formula & space group & system & functional & remark & result \\
\hline
Zn₂IrGe & - & (0001) film, with a thickness of about 8 Å, orientation given in the ordered crystal's own axes & r2SCAN & - & density of states within about 0.2 eV of the Fermi level 0.208 states/eV per atom \\
PtIn2 & Fm-3m & +0.75% uniaxial strain along [110] & PBEsol & - & density of states within about 0.2 eV of the Fermi level 0.378 states/eV per atom; mean Fermi velocity 11.38 10⁵ m/s; energy relative to the unstrained cell 0.365 meV/atom; uniaxial stress, positive in tension 0.693 GPa \\
rhombohedral Ag₃Co₄ & R3̄m & -1.5% uniaxial deformation along [112̄0] & r2SCAN & - & density of states within about 0.2 eV of the Fermi level 0.577 states/eV per atom; spin polarisation near the Fermi level -55.28 %; largest spin moment on one atom 1.990 μB; energy relative to the unstrained cell 1.662 meV/atom; uniaxial stress, positive in tension -2.861 GPa \\
tetragonal Au₈Ni & I4/mmm & -1% uniaxial deformation along [100] & BEEF-vdW & - & density of states within about 0.2 eV of the Fermi level 0.372 states/eV per atom \\
Au2Cu3 & R-3m & (0001) surface, 3.6 Å film & PBEsol & doubtful: the k-mesh, or the interpolation on it, may be too coarse & density of states within about 0.2 eV of the Fermi level 0.522 states/eV per atom \\
Ti3Ag & Pm-3n & - & OFR2 & - & density of states within about 0.2 eV of the Fermi level 1.139 states/eV per atom \\
monoclinic PdCo₃Fe & P2₁/m & - & HSE06 & - & density of states within about 0.2 eV of the Fermi level 0.267 states/eV per atom; spin polarisation near the Fermi level -28.19 %; largest spin moment on one atom 3.420 μB \\
hexagonal CdPd₂ & P6₃/mmc & - & rSCAN & - & density of states within about 0.2 eV of the Fermi level 0.296 states/eV per atom \\
tetragonal Zn₂InPdBa & I4mm & same cell size and shape as BaPdInSn₂ & HSE06 & - & density of states within about 0.2 eV of the Fermi level 0.614 states/eV per atom \\
trigonal Al₆CuAgCo₂ & P3m1 & at 6 GPa & AM05 & - & density of states within about 0.2 eV of the Fermi level 0.357 states/eV per atom \\
orthorhombic Ni₂ZrMg & Amm2 & - & revTPSS & - & density of states within about 0.2 eV of the Fermi level 0.707 states/eV per atom \\
orthorhombic Zr₄Sn₃HfN₂ & Fmmm & same cell size and shape as HfTi₃Zr₄N₂ & r2SCAN & doubtful & density of states within about 0.2 eV of the Fermi level 0.450 states/eV per atom \\
Co2CrSe4 & P-42m & - & rVV10 & - & density of states within about 0.2 eV of the Fermi level 0.789 states/eV per atom; spin polarisation near the Fermi level 56.75 %; shear modulus (Hill average) 11.32 GPa; Young's modulus (Hill average) 30.26 GPa; elastic constant C11 81.52 GPa; elastic constant C12 9.89 GPa \\
Sc3PdN & I4/mcm & - & PBEsol & - & density of states within about 0.2 eV of the Fermi level 1.069 states/eV per atom \\
cubic CdAg₃ & Pm3̄m & - & HSE12 & doubtful: the k-mesh, or the interpolation on it, may be too coarse & density of states within about 0.2 eV of the Fermi level 0.266 states/eV per atom; mean Fermi velocity 13.23 10⁵ m/s \\
hexagonal SnHf₄C₂Se & P6̄m2 & - & TPSS & - & density of states within about 0.2 eV of the Fermi level 0.323 states/eV per atom \\
Ag5Zn3 & P2/m & - & N12 & - & density of states within about 0.2 eV of the Fermi level 0.243 states/eV per atom \\
orthorhombic niobium disilicide & Cmcm & - & r²SCAN+rVV10 & - & density of states within about 0.2 eV of the Fermi level 0.378 states/eV per atom \\
tetragonal Al₂ZnLaGe & I4mm & - & HSE03 & - & density of states within about 0.2 eV of the Fermi level 0.438 states/eV per atom \\
tetragonal Al₆CuPtRu & P4mm & - & HSE06 & - & density of states within about 0.2 eV of the Fermi level 0.284 states/eV per atom \\
hexagonal CdTi₂ & P6₃/mmc & - & HSE06 & - & density of states within about 0.2 eV of the Fermi level 0.357 states/eV per atom; spin polarisation near the Fermi level 29.64 %; shear modulus (Hill average) 46.45 GPa; Young's modulus (Hill average) 121.1 GPa; elastic constant C11 173.6 GPa; elastic constant C12 95.31 GPa \\
Ti2Mo2CN & Imm2 & -4.5% biaxial strain in the (100) plane, other dimensions held & PBEsol & - & density of states within about 0.2 eV of the Fermi level 0.781 states/eV per atom; energy relative to the unstrained cell 79.39 meV/atom; mean in-plane stress, positive in tension -25.39 GPa \\
Y3RuSn3Ge2 & P-62m & +0.75% uniaxial strain along [1-100] & r2SCAN & - & density of states within about 0.2 eV of the Fermi level 0.493 states/eV per atom; energy relative to the unstrained cell -0.764 meV/atom; uniaxial stress, positive in tension -0.924 GPa \\
rhombohedral Sc₂SbSe & R3̄m & -3.6% (112̄0) biaxial strain, out-of-plane dimension fixed & HSE06 & - & density of states within about 0.2 eV of the Fermi level 0.365 states/eV per atom; mean Fermi velocity 6.318 10⁵ m/s; energy relative to the unstrained cell 37.91 meV/atom; mean in-plane stress, positive in tension -8.160 GPa \\